formula	space group	theory	result
CaLaY₂Te₄ (calcium lanthanum yttrium telluride)	P2/m	TM	unit cell volume 242.4 Å³; number of atoms in the cell 8
antiperovskite CoNi₃N	-	DFT-r2SCAN	unit cell volume (Z = 1) 51.10 Å³
Be2SbN3	Cmc21	DFT-PBEsol	unit cell volume 231.6 Å³; number of atoms in the cell 24
Cd₃Zn₅S₅Se₃	Cm	DFT-PBE	unit cell volume (32 atoms) 753.4 Å³
intermetallic AgCu₅	P4/mmm	DFT-PBEsol	unit cell volume 73.54 Å³; number of atoms in the cell 6; volume per atom 12.26 Å³
intermetallic AgIn₈	I4/mmm	DFT-PBEsol	unit cell volume 435.6 Å³; number of formula units Z 2; volume per atom 24.20 Å³
A15 Ta₃Au	-	SCAN	unit cell volume (8 atoms) 137.4 Å³
antifluorite Be₂C	-	WC	unit cell volume 81.46 Å³; number of atoms in the cell 12; volume per atom 6.789 Å³
KCdCl2Br	P4/mmm	DFT-PBEsol	unit cell volume (Z = 1) 144.4 Å³
WS₂ (tungsten sulfide)	P-3m1	PBE+D3(BJ)	unit cell volume (Z = 1) 51.68 Å³
Sn₅Hg₂Se₃Te₄	Imm2	DFT-PBEsol	unit cell volume 785.3 Å³; number of atoms in the cell 28
intermetallic V₂Fe₄Ni₅Pt	I4mm	DFT-PBEsol	unit cell volume (Z = 2) 273.8 Å³
Pd3TlH	Pm-3m	DFT-r2SCAN	unit cell volume 68.50 Å³; number of formula units Z 1
CdZnGe₂O₆	R3	DFT-r2SCAN	unit cell volume (hexagonal axes, 30 atoms) 318.3 Å³; volume per atom 10.61 Å³
TaMoRu₂Ni₂Si₆	Cm	BEEF-vdW	unit cell volume 364.5 Å³; number of formula units Z 2
intermetallic TaNb₅In₂	I4/mmm	DFT-HSE06	unit cell volume 299.4 Å³; number of formula units Z 2
GeO₂	Fm-3m	optPBE-vdW	unit cell volume 113.6 Å³; number of formula units Z 4
Nb3SnS5Se3	P3m1	r²SCAN+rVV10	unit cell volume 258.0 Å³; number of atoms in the cell 12
NaMgBN2	I-4m2	DFT-PBEsol	unit cell volume (Z = 2) 147.9 Å³; volume per atom 14.79 Å³
intermetallic Cu₃Co	R-3m	EAM (force field)	unit cell volume (hexagonal axes, 12 atoms) 146.5 Å³
HgZn₂CdS₄ (mercury zinc cadmium sulfide)	Pm	DFT-r2SCAN	unit cell volume (8 atoms) 179.7 Å³; volume per atom 22.46 Å³
SrBi2O6	P-31m	DFT-r2SCAN	unit cell volume (Z = 1) 144.5 Å³
Sr₄SnAs (strontium tin arsenide)	Cmcm	DFT-HSE06	unit cell volume (24 atoms) 865.5 Å³; volume per atom 36.06 Å³
ZnMn₃Fe₈O₁₆ (zinc manganese iron oxide)	R3m	r²SCAN+U	unit cell volume (hexagonal axes) 924.8 Å³; number of formula units Z 3
As₂OS₂	Cmc2₁	optPBE-vdW	unit cell volume (Z = 4) 419.2 Å³
AlSBr	C2/m	PET-OMat-S+D3(BJ) (machine-learned potential)	unit cell volume 305.3 Å³; number of formula units Z 4; volume per atom 25.44 Å³
Sr2CaLaIr	P4/mmm	DFT-PBEsol	unit cell volume 193.5 Å³; number of atoms in the cell 5
hematite (Fe₂O₃)	-	DFT-r2SCAN	unit cell volume (hexagonal axes) 309.4 Å³; number of formula units Z 6
MnP-type PdGe	-	WC	unit cell volume (8 atoms) 129.2 Å³; volume per atom 16.15 Å³
TiRuW2N4	Pmm2	DFT-r2SCAN	unit cell volume 82.65 Å³; number of formula units Z 1; volume per atom 10.33 Å³
AuAg	Fd-3m	PET-OMat-S (machine-learned potential)	unit cell volume 570.6 Å³; number of atoms in the cell 32
SnGe₃C	Imm2	DFT-r2SCAN	unit cell volume (20 atoms) 374.4 Å³; volume per atom 18.72 Å³